DFT results

When TaPt6Al [P4/mmm, tetragonal] is calculated with PET-OMat-S (machine-learned potential), the volume of the conventional unit cell (Z = 1) is 124.4 Å³.

We ran r²SCAN+rVV10 on Ba4Al11Sn12 [I-43m, cubic] and found that its conventional cell volume is 1555 Å³ and its number of formula units Z is 2.

When Nb4VSn2Si [I4/mcm, tetragonal] is calculated with GGA-PBEsol, the cell volume (Z = 4) is 547.5 Å³ and the volume per atom is 17.11 Å³.

We ran GGA-PBE on alpha-cesium lead iodide [Pm-3m, cubic] and found that its cell volume V (5 atoms) is 261.9 Å³ and its volume per atom is 52.39 Å³.

We ran HSE06 hybrid DFT on Y2S2Te [Immm] and found that its volume of the conventional unit cell (10 atoms) is 301.8 Å³ and its volume per atom is 30.18 Å³.

When Y4C2SbAs [P-6m2, hexagonal] is calculated with PET-OMat-S (machine-learned potential), the volume of the conventional unit cell (8 atoms) is 170.2 Å³ and the volume per atom is 21.28 Å³.

We ran r2SCAN meta-GGA on Mg2FeAl3S8 [R3m, rhombohedral] and found that its conventional cell volume (hexagonal axes) is 790.9 Å³, its number of atoms in the cell is 42 and its volume per atom is 18.83 Å³.

We ran HSE03+SOC on HfIr2Ga [I4/mmm, tetragonal] and found that its cell volume is 124.5 Å³ and its number of formula units Z is 2.

When MnCo2Fe8 [C2/m, monoclinic] is calculated with MEAM (force field), the unit cell volume (Z = 2) is 257.1 Å³.

When antiperovskite La3AlC is calculated with r²SCAN-L, the unit cell volume is 140.9 Å³ and the number of atoms in the cell is 5.

We ran r2SCAN meta-GGA on TiMo [Cmmm, orthorhombic] and found that its conventional cell volume (Z = 2) is 63.25 Å³.

We ran GGA-PBEsol on yttrium phosphide [Fm-3m, cubic] and found that its unit cell volume is 175.9 Å³ and its number of atoms in the cell is 8.

When delta-Al3Ni2 is calculated with EAM (force field), the cell volume (5 atoms) is 67.15 Å³.

We ran GGA-PBEsol on CaCo2Zn9 [P6/mmm, hexagonal] and found that its unit cell volume (12 atoms) is 175.1 Å³ and its volume per atom is 14.59 Å³.

When Zr3HfO8 [P4/mmm, tetragonal] is calculated with r2SCAN meta-GGA, the unit cell volume is 131.2 Å³ and the number of atoms in the cell is 12.

When W5Mo3 [P-4m2, tetragonal] is calculated with HISS, the conventional cell volume is 126.3 Å³, the number of atoms in the cell is 8 and the volume per atom is 15.79 Å³.